Computed values

crystal & symmetry & method & cell volume V [Å³] & number of atoms in the cell \\
\hline
Mn₂Au₃Al & P4mm & PET-OMat-S (machine-learned potential) & 98.95 & 6 \\